- magnesium dihydroxide (space group Cmc2_1, #36): r²SCAN+rVV10 density 2.53 g/cm³, cohesive energy 4.31 eV/atom [measured: Mg(OH)2 (P-3m1): cohesive energy 2007 kJ/mol (standard enthalpy of atomization); Mg(OH)2 (brucite, P-3m1): density 2.34 g/cm³]
- KAuS (space group Cmcm, #63): r²SCAN (remark: without LO-TO splitting) top optical phonon 325 cm⁻¹
- Mg2Ga2Al (space group P4/mbm, #127), wavelength: 250, thickness: 10: GGA-PBEsol yellowness b* 1, chroma C* 3, share of sunlight that a flat surface absorbs 21 %, transmittance of daylight through a film 10 nm thick 11 %, width of the hyperbolic range of photon energy 0.00 eV, contrast of the reflectance between polarisations at 250 nm 14 points
- ordered AlAs0.25Sb0.75 (space group P-4m2, #115): PBE0 computed band gap 2.19 eV
- NaMo6Se2S6 (space group R-3, #148): r²SCAN density 5.40 g/cm³, energy above competing phases 37 meV/atom, cohesive energy 4.66 eV/atom, states at Fermi level 0.54 per eV per atom
- NiTe2 (space group Pa-3), wavelength: 250, thickness: 10: r²SCAN (remark: only rough, in a semimetal) ratio of the second-greatest to the greatest of the three principal plasma energies 0.81
- barium diuranate (space group I4_1/amd, #141): r²SCAN+rVV10 density 8.00 g/cm³, energy above competing phases -20 meV/atom, cohesive energy 6.82 eV/atom
- ScCuS2 (space group P3m1, #156), under uniaxial strain of +0.8% in the [0001] direction: GGA-PBEsol lowest optical phonon at the zone centre (negative if imaginary) 107.6 cm⁻¹, mean lattice thermal conductivity at 300 K 5.135 W/(m K), lattice thermal conductivity across the c axis at 300 K 5.592 W/(m K), lattice thermal conductivity along the c axis at 300 K 4.220 W/(m K), mean lattice thermal conductivity at 300 K with a single isotope of each element 5.157 W/(m K)
- antifluorite magnesium germanide, at p = 4.5 GPa: HSE (remark: doubtful: the step to a band edge, which was taken from another method's bands, may not hold here) computed band gap 0.48 eV [measured: Mg2Ge (Fm-3m) at ambient pressure: band gap 0.57 eV]
- CuBe2BS4 (space group P-42_1m, #113): r²SCAN density 3.22 g/cm³, energy above competing phases 7 meV/atom, cohesive energy 4.51 eV/atom
- Os2TiAl (space group Fm-3m): r²SCAN net moment 0.00 μB per atom
- AuCu3-type YIn3 (space group Pm-3m), +1.5% biaxial strain in the (001) plane: PET-MAD-S 1.6 (machine-learned potential) energy relative to the unstrained cell 2.732 meV/atom, mean in-plane stress, positive in tension 1.179 GPa